Calculations on MnGe2I6 [P-31m, no. 162] with r²SCAN+U+rVV10 yield a Mn-site μ_spin magnitude (incl. SOC) of 4.62 Bohr magnetons. With r²SCAN+U, we obtain for BiCuO3 [R3c, no. 161] a largest atomic magnetic moment of 0.81 Bohr magnetons, a net magnetization of 0.00 T and an energy of the lowest non-ferromagnetic order relative to the ferromagnetic state of -149 meV per magnetic atom.